Calculated properties

According to r2SCAN, Tm₃ScTe₆ (C2/m, monoclinic) has a unit-cell volume of 652.4 Å³ and a number of formula units Z of 2.
At the HSE06 level, AuCuGa₂Te₄ (I4̄2m, tetragonal) shows a unit cell volume of 459.5 Å³ and a number of formula units Z of 2.
At the r2SCAN level, β-lithium antimonide shows a volume of the conventional unit cell (Z = 4) of 280.5 Å³.
At the r2SCAN level, boron antimonide (P4₂/mnm, tetragonal) shows a volume of the unit cell of 152.4 Å³ and a number of formula units Z of 4.